| compound | symmetry | case | functional | remark | result |
|---|---|---|---|---|---|
| LaAuAl | Pnma | neutral La vacancy, La-rich | r²SCAN | - | formation energy before relaxation 3.08 eV |
| SrMn2F6 | P-31m | - | r2SCAN+U | - | net spin moment 1.1 μB/atom |
| Zn4TaZr5 | P4/mmm | - | r²SCAN | - | density of states at the Fermi level with spin-orbit coupling 0.56 per eV per atom; cohesive energy per atom with spin-orbit coupling (SOC) 4.35 eV per atom |
| W2Ti | Fd-3m | - | PBEsol | - | density 13.59 g/cm³; mean nearest-neighbour distance 2.769 Å; cell parameter a 7.406 Å; avg. NN distance at the W site (6 neighbors) 2.618 Å |
| AgCO2N3 | Pbcm | - | r²SCAN | no self-trapped carrier was found | self-trapping energy E_ST of a hole 0.00 eV |
| RhRuO4 | Cmmm | - | r²SCAN | - | Ru–O nearest-neighbor distance 1.90 Å; Rh–O nearest-neighbor distance 1.98 Å |
| ZnMoO4 | P-1 | at 300 K | r²SCAN | - | C_V/V 2.18 MJ/(m³ K) |
| PdPtSn | P63/mmc | - | r²SCAN | - | DOS at E_F 0.42 per eV per atom |
| Ba3As4O | P21/c | - | r2SCAN+rVV10 | - | B/G ratio 2.03; compressional wave velocity 3.24 km s⁻¹; transverse speed of sound 1.77 km s⁻¹; mean sound velocity v_m 1.97 km s⁻¹; Debye characteristic temperature 193 K; minimum lattice thermal conductivity 0.41 W/m·K |
| PdMgAg2F6 | C2/m | - | r²SCAN | - | hole band mass in a direction inclined at 7° to [100] 3.0 m₀; hole effective mass at 7° from the normal to the ab plane 9.5 m₀; m_h* (∥ b) 22 m₀ |
| Sr4Pd2Pt | R-3m | - | r²SCAN | - | total spin magnetization with SOC 0.35 μB per formula unit |
| Zn2Hg3S2Te3 | Imm2 | - | HSE06 | - | calculated VBM–CBM gap 0.5 eV |
| Mo2AmNaO8 | I-4 | - | r2SCAN shifted to the HSE06 gap | - | refractive index n (λ → ∞) 2.03; ε_∞ 4.13; n(589 nm) 2.07; long-wavelength birefringence 0.055; birefringence at a wavelength of 589 nm 0.061; ν_d 32 |
| Cu2BiSbS2F4 | Amm2 | - | HSE06 | - | photon energy at which the absorption coefficient reaches 10 μm⁻¹ 3.528 eV; reflectance at 589 nm 17.45 %; n(589 nm) 2.435; extinction coefficient k at 589 nm 0.000; n(193 nm) 2.270; extinction coefficient k at 193 nm 1.070 |
| Hf2Nb3Cu2 | I4/mmm | - | r²SCAN | - | volume 17 Å³ per atom |
| V2PdNiO8 | P-3m1 | - | HSE06 | - | ε_∞ 5.59; refractive index (RI) 2.36; refractive index anisotropy (Δn) 0.253; below-bandgap Fresnel reflectance 0.164; electronic dipole polarizability 21.4 Å³ per formula unit |